First-principles data

DFT-r2SCAN gives CuAuRb2S2 in C2/m a volume of the unit cell (Z = 2) of 382.3 Å³.

DFT-PBEsol gives Ta2Pd3RhAl2 in I4mm a cell volume of 234.8 Å³, a number of atoms in the cell of 16 and a volume per atom of 14.68 Å³.